First-principles data

According to r2SCAN+rVV10, F-43m InP (110) with a Fm-3m BaF2 (110) overlayer has a work of separation of 0.67 J m⁻², a shortest nearest-neighbor distance across the interface of 2.23 Å and a potential step due to the interface dipole of -2.70 eV.

According to SevenNet-0 (machine-learned potential), Ta3Mo (No. 71) (remark: without LO-TO splitting) has a highest-frequency Γ mode without LO–TO splitting of 145 cm-1.

At the r2SCAN+rVV10 level, TlScSe4 (No. 125) shows a splitting of the top two valence bands of 0.87 eV.

At the PBEsol level, AgRbK2OI2 (No. 107) shows a minimum optical phonon frequency ω_min at the Γ point (imaginary modes negative) of 15.78 cm-1, a direction-averaged optical dielectric constant of 3.393, a direction-averaged n(0) of 1.842 and a n_e − n_o of 0.111.

At the optB86b-vdW level, Ag2HgSe2 (No. 12) shows an E_f of -0.07 eV atom⁻¹.

According to HSE06, Pd2S3 (No. 148) has a calculated energy gap of 0.00 eV.

According to r2SCAN with spin–orbit coupling, conduction electrons in Cs2BeF4 (No. 62) has a peak τ-scaled power factor σS²/τ at 300 K of 2.8 ×10¹⁰ W/(m K² s), a peak τ-scaled power factor σS²/τ at 600 K of 7.7 ×10¹⁰ W/(m K² s) and a peak τ-scaled power factor σS²/τ at 900 K of 14 ×10¹⁰ W/(m K² s).

According to r2SCAN+U, LiCr2(PO4)3 (No. 9) has a ΔE_hull of 41 meV atom⁻¹ and a calculated density of 3.15 g/cm^3.